Computed values

With r2SCAN meta-GGA, we obtain for YbTcIrSi2 (I-4m2) a nearest neighbours (Ir–Si) of 2.38 Å, a nearest neighbours (Tc–Si) of 2.38 Å and a nearest neighbours (Yb–Tc) of 3.18 Å.